Simulation summary

As2 Ba2 O1 Zn2 [P6_3/mmc] was studied in r²SCAN, where its hull distance equals 0.0 meV/atom, its atomization energy per atom equals 3.63 eV per atom and its crystal density equals 5.82 g/cm3.